Computed values

r2SCAN predicts that Zr3Pt3ZnIn2 [Amm2, No. 38] has a resistivity times mean free path along worst axis of 134 ×10⁻¹⁶ Ω m².

r2SCAN gives Pd13Te3 [Fd-3m, No. 227] a states at the Fermi level of 0.54 per eV per atom.

r2SCAN+D3(BJ) predicts that Mo4Se6TeS [P1, No. 1] has a volume of 22 Å³ per atom.

r2SCAN+rVV10 predicts that Cu2PtBr6 [R-3, No. 148] has an energy of formation of -0.4 eV per atom.

r2SCAN+U gives LiFe(SeO4)Cl [P2_1/m, No. 11] an energy above hull of 67 meV/atom and a density of 3.50 g/cm³.

r2SCAN gives Ta2Ga (321) [I4/mcm, No. 140] a surface energy of 2.8 J/m².

r2SCAN+D3(BJ) predicts that HfZr2PtSe8 [C2/m, No. 12] has a mean electron mass of 0.75 electron masses.

r2SCAN predicts that ScPo (10-12) [P6_3/mmc, No. 194] has a work function of 3.1 eV.